Calculated properties

Q: What does r2SCAN+D3(BJ) give for Sb2Se3 (space group C2/m)?
A: The conventional cell volume is 270.6 Å³, the number of atoms in the cell is 10 and the volume per atom is 27.06 Å³.

Q: What does DFT-r2SCAN give for tetragonal BeMn2 (space group I4/mcm)?
A: The cell volume (Z = 4) is 140.3 Å³ and the volume per atom is 11.69 Å³.

Task: estimate the PET-OMat-S (machine-learned potential) result for tetragonal Ni3CuHf4Ge8 (space group I-42m).
Answer: volume of the conventional unit cell (Z = 2) 515.1 Å³ and volume per atom 16.10 Å³

Task: estimate the optB86b-vdW result for trigonal AuGeP (space group P3m1).
Answer: volume of the conventional unit cell 53.76 Å³, number of atoms in the cell 3 and volume per atom 17.92 Å³

Task: estimate the DFT-r2SCAN result for LaAg2 (space group I4/mmm).
Answer: unit cell volume (Z = 2) 144.2 Å³

Q: What does DFT-r2SCAN give for tetragonal Fe4Ti2GeSi (space group P4/mmm)?
A: The volume of the conventional unit cell is 92.00 Å³ and the number of atoms in the cell is 8.

Task: estimate the DFT-r2SCAN result for L12 Pt3Cu (space group Pm-3m).
Answer: volume of the unit cell 57.66 Å³ and number of atoms in the cell 4

Task: estimate the r2SCAN+rVV10 result for triclinic C22H20N2O18U2 (space group P-1).
Answer: cell volume V (64 atoms) 631.7 Å³ and volume per atom 9.870 Å³

Q: What does r2SCAN+U give for monoclinic NpKRb2F6 (space group P21/c)?
A: The unit-cell volume is 420.4 Å³ and the number of atoms in the cell is 20.

Task: estimate the MACE-MPA-0 (machine-learned potential) result for cubic B4P3N (space group Pm-3m).
Answer: cell volume (Z = 1) 76.54 Å³

Task: estimate the DFT-PBEsol result for orthorhombic Y4Sb3Bi (space group Fmmm).
Answer: volume of the unit cell (Z = 4) 930.4 Å³

Q: What does SevenNet-0 (machine-learned potential) give for tetragonal InPu (space group P4/mmm)?
A: The unit cell volume (Z = 1) is 51.19 Å³ and the volume per atom is 25.59 Å³.

Task: estimate the DFT-HSE06 result for orthorhombic In2MgSiN4 (space group Pmn21).
Answer: cell volume (16 atoms) 205.8 Å³

Task: estimate the WC result for hexagonal PbCdBa (space group P63/mmc) (remark: doubtful: it relaxed to a cell whose proportions differ from the given one's by over 8%).
Answer: conventional cell volume (Z = 2) 196.1 Å³

Task: estimate the DFT-PBE result for hexagonal potassium nickel trichloride (space group P63/mmc).
Answer: unit cell volume (Z = 2) 246.7 Å³

Q: What does DFT-r2SCAN give for Mn2AlGe2 (space group Cmmm)?
A: The cell volume V (140 atoms) is 2366 Å³.

Q: What does DFT-HSE06 give for orthorhombic SnAg2S2Te (space group Cmc21)?
A: The unit-cell volume (24 atoms) is 662.0 Å³.

Q: What does r2SCAN+rVV10 give for tetragonal Bi4SnCa2 (space group I4/mmm)?
A: The cell volume V is 443.2 Å³ and the number of formula units Z is 2.

Q: What does r2SCAN+rVV10 give for Tl2PdCl4F2 (space group I4/mmm)?
A: The volume of the unit cell is 410.0 Å³ and the number of atoms in the cell is 18.

Task: estimate the DFT-HSE06 result for tetragonal Ni2HfSi2 (space group I4/mmm).
Answer: unit-cell volume (Z = 2) 133.6 Å³

Task: estimate the DFT (LDA) result for diamond-cubic germanium.
Answer: cell volume V 181.0 Å³ and number of atoms in the cell 8

Task: estimate the r2SCAN+SOC result for Ta5Mo3N8 (space group Amm2).
Answer: volume of the unit cell (32 atoms) 332.4 Å³ and volume per atom 10.39 Å³

Task: estimate the DFT-r2SCAN result for MgMnNi2C (space group P4/mmm) (remark: not the ground state; doubtful).
Answer: unit-cell volume 58.04 Å³, number of formula units Z 1 and volume per atom 11.61 Å³

Task: estimate the SCAN+rVV10 result for orthorhombic Ag2Au2Mg4SrBa (space group Amm2).
Answer: unit cell volume 483.1 Å³, number of formula units Z 2 and volume per atom 24.15 Å³